{"formula": "AuTeCl7", "sg": "P-1, no. 2", "xc": "hybrid DFT (HSE06)", "theoretical least direct gap [eV]": 2.86, "theoretical band gap with spin-orbit coupling [eV]": 2.65, "theoretical least direct gap with spin-orbit coupling [eV]": 2.89}
{"formula": "Cs4CrS4", "sg": "P42/nmc", "xc": "hybrid DFT (HSE06)", "theoretical least direct gap [eV]": 2.58}